DFT results

| Crystal | Space group | Case | Method | Remark | Result | experiment |
|---|---|---|---|---|---|---|
| Nb$_{2}$CoPt$_{5}$ | Amm2 | - | r2SCAN | - | magnetic moment per atom 0.0 Bohr magnetons per atom | - |
| cubic calcium titanate | - | - | optB86b-vdW | - | a 3.857 Å | a = 3.897 Å (cubic perovskite, high-temperature phase, above 1634 K) |
| Ti$_{6}$NbAlC$_{4}$ | P-6m2 | - | PET-MAD-S 1.6 (machine-learned potential) | - | C$_{44}$ 39.80 GPa; polycrystalline Poisson's ratio ν (Hill average) 0.359; speed of sound (longitudinal, polycrystalline) 6.878 km/s; polycrystalline transverse sound velocity 3.225 km/s; Θ$_{D}$ (elastic) 460.6 K | - |
| C$_{17}$H$_{16}$ClCuN$_{3}$O$_{2}$ | P2$_{1}$ | - | r2SCAN+rVV10 | - | absolute value of the nuclear quadrupole coupling constant of chlorine 24.2 MHz; highest-frequency Cl NQR line 12.1 MHz | - |
| C15 HfW$_{2}$ | Fd-3m | - | r2SCAN | - | formation energy from the elements -0.2 eV per atom | - |
| C$_{6}$H$_{4}$BO$_{2}$Br | C2/c | - | HSE06 | - | calculated bandgap energy 4.5 eV | - |
| BiMg$_{2}$CrO$_{6}$ | Cmcm | - | r2SCAN+U | - | elastic modulus c$_{11}$ 181 GPa; elastic modulus c$_{12}$ 49.7 GPa; elastic modulus c$_{13}$ 51.6 GPa; elastic modulus c$_{22}$ 117 GPa; elastic modulus c$_{23}$ 40.8 GPa; elastic modulus c$_{33}$ 233 GPa | - |
| rock-salt scandium monosulfide | Fm-3m | at a temperature of 300 K | r2SCAN | - | phonon frequency at which cumulative κ$_{lat}$ reaches 50% of the total 87 1/cm; phonon frequency at which cumulative κ$_{lat}$ reaches 90% of the total 124 1/cm | - |
| Ni$_{3}$Zn$_{2}$Si | Cmmm | - | r2SCAN | - | ε$_{2}$^inter(3 eV) 8.9; ε$_{2}$^inter(5 eV) 10 | - |
| W2Al | P-3m1 | - | HSE06 | - | lowest zone-centre optic mode frequency (negative when imaginary) 165.1 1/cm | - |
| Ir$_{3}$Si$_{4}$ | Pnma | dilute-limit Cu incorporation | r2SCAN | it replaces Si; with a chemical potential of -0.45 eV for the replaced atom | solution energy relative to the elemental solute -0.14 eV | - |
| La$_{6}$NiRu$_{2}$Cl$_{3}$ | C2/m | - | r2SCAN+rVV10 | - | formation energy from the elements -1.2 eV per atom | - |
| Rb$_{2}$KSbCl$_{6}$ | P2$_{1}$/c | - | r2SCAN+rVV10 | - | electric field gradient V$_{zz}$ at Rb -1.82 ×10²¹ V/m²; Rb-site field-gradient asymmetry parameter 0.44; absolute value of the nuclear quadrupole coupling constant of rubidium 5.89 MHz; highest-frequency Rb NQR line 3.03 MHz; electric field gradient V$_{zz}$ at K 0.57 ×10²¹ V/m²; K-site field-gradient asymmetry parameter 0.35 | - |
| AgSiF5 | No. 15 | - | r2SCAN | - | elastic modulus c$_{44}$ 15.6 GPa; elastic modulus c$_{55}$ 32.9 GPa; elastic modulus c$_{66}$ 1.6 GPa; elastic modulus c$_{15}$ 11.3 GPa; elastic modulus c$_{25}$ -3.9 GPa; elastic modulus c$_{35}$ 19.8 GPa | - |
| Co3Ga2Al2 | R-3m | - | r2SCAN | - | Co 3d PDOS at E$_{F}$ (states/eV/Co atom) 0.75; Ga 4s PDOS at E$_{F}$ (states/eV/Ga atom) 0.024; Ga 4p PDOS at E$_{F}$ (states/eV/Ga atom) 0.19; Al 3p PDOS at E$_{F}$ (states/eV/Al atom) 0.14 | - |
| beta-gallium selenide | P6$_{3}$/mmc | missing Se atom | DD-RSH-CAM | - | acceptor level (0/-) above E$_{v}$ 1.46 eV; acceptor level (0/-) below E$_{c}$ 0.73 eV; double acceptor level (-/2-) above E$_{v}$ 1.89 eV; double acceptor level (-/2-) below E$_{c}$ 0.31 eV | - |
| Pd2Au3Al2 | C2/m | - | r2SCAN | - | DOS at E$_{F}$ with SOC 0.26 per eV per atom | - |
| Sr$_{3}$Zn$_{3}$BiAs$_{2}$H$_{3}$ | R3 | 2.5 GPa | PBEsol | - | lowest zone-centre optic mode frequency (negative when imaginary) 72.18 1/cm | - |
| Hf$_{3}$Ni$_{3}$Sb$_{4}$ | I-43d | - | r2SCAN | - | per-atom electron population of the occupied Hf(5d) states 3.1; barycentre of the filled part of the Hf 5d band referenced to the valence band edge E$_{v}$ -2.59 eV; per-atom electron population of the occupied Ni(3d) states 8.9; barycentre of the filled part of the Ni 3d band referenced to the valence band edge E$_{v}$ -2.19 eV; per-atom electron population of the occupied Sb(5s) states 1.5; barycentre of the filled part of the Sb 5s band referenced to the valence band edge E$_{v}$ -9.89 eV | - |
| Yb$_{5}$Ge$_{3}$ | P6$_{3}$/mcm | - | r2SCAN | - | Yb–Ge nearest-neighbor distance 2.89 Å | - |
| tricalcium uranate (Ca$_{3}$UO$_{6}$) | R-3 | p-type transport | HSE06+SOC | - | thermopower at 900 K for a doping level of 1e+18 cm⁻³ 776 μV/K; thermopower at 900 K for a doping level of 1e+19 cm⁻³ 577 μV/K; thermopower at 900 K for a doping level of 1e+20 cm⁻³ 379 μV/K; thermopower at 900 K for a doping level of 1e+21 cm⁻³ 185 μV/K | - |
| La$_{3}$Pt$_{4}$Al$_{4}$ | Immm | - | r2SCAN | metallic, and in good metals electrons carry most of the heat | K/G 3.01; compressional wave velocity 4.08 km/s; transverse sound velocity 1.96 km/s; Debye velocity 2.20 km/s; Debye temperature (Θ$_{D}$) 240 K; κ$_{ph}$,min 0.59 W/m-K | - |
| ordered Ba$_{0.5}$Sr$_{0.5}$O | P4/mmm | - | PBEsol+D3 | - | V/N 19 Å³ per atom | - |
| Sr2RhPt3Zn4 | P-4m2 | - | r2SCAN | - | compression modulus 99 GPa | - |